{"compound": "KSF", "space_group": "Fm-3m, no. 225", "system": "+1% biaxial strain in the (111) plane, other dimensions held", "method": "DFT-LDA", "static dielectric constant ε0": 5}
{"compound": "Cs3Co2Fe3O10", "space_group": "P21212, no. 18", "method": "r²SCAN+U", "largest atomic magnetic moment [Bohr magnetons]": 3.61, "magnetic polarization J [T]": 0.00, "energy gain of the FM state over the most stable alternative spin configuration [meV per magnetic atom]": -494}
{"compound": "Sr2VTcO6", "space_group": "I4/m, no. 87", "method": "r²SCAN+U", "calculated density [g cm⁻³]": 5.85, "energy above the convex hull of competing phases [meV atom⁻¹]": 15}
{"compound": "Li4V5O8(AsO4)3", "space_group": "Pm, no. 6", "method": "r²SCAN+U", "cell volume per atom [Å³ per atom]": 12}